Computed values

compound	symmetry	case	functional	polaron stabilization energy [eV]	depth of the level below the bottom of the conduction band [eV]	lattice distortion energy [eV]	hopping barrier [eV]
C$_4$H$_4$BrN$_2$NaO$_3$	C2/c, No. 15	self-localized electron	r2SCAN+rVV10	0.58	1.26	0.68	0.23